First-principles data

At the TM level, tetragonal Sr2Au3ZnGa4 (P-4m2, tetragonal) shows a density of states within about 0.4 eV of the Fermi energy of 0.454 states/eV per atom.

According to r²SCAN, Zr substituting for Pd in L12 PdCu3 (Pm-3m) (1 in 8) has a density of states within about 0.4 eV of the Fermi energy of 0.373 states/eV per atom.

According to PBEsol, monoclinic Ba2Mg4PdPt (Pm, monoclinic) has a density of states within about 0.4 eV of the Fermi energy of 0.545 states/eV per atom.

According to TM, Mn substituting for Ru in Ta2CrRu (Fm-3m) (1 in 8) has a density of states within about 0.4 eV of the Fermi energy of 0.417 states/eV per atom.

According to HSE06, Sn on the Ga site (site 3 of 3) in orthorhombic Ca2Zn3Ga4Si (C222, orthorhombic) (1/12 substitution) has a density of states within about 0.4 eV of the Fermi energy of 0.216 states/eV per atom.

According to WC, hexagonal Zr5ZnSn3 (P63/mcm, hexagonal) has a density of states within about 0.4 eV of the Fermi energy of 0.737 states/eV per atom.

According to r²SCAN, a neutral Ta monovacancy (site 3 of 3) in monoclinic Ta3TiC3Si (Cm, monoclinic) (supercell of 24 atoms) (remark: doubtful: this method may have relaxed the cell to another structure than the given one) has a density of states within about 0.4 eV of the Fermi energy of 0.296 states/eV per atom.

At the r²SCAN level, Au on the Hf site in orthorhombic HfWSi (Pnma, orthorhombic) (1/8 substitution) shows a density of states within about 0.4 eV of the Fermi energy of 0.331 states/eV per atom.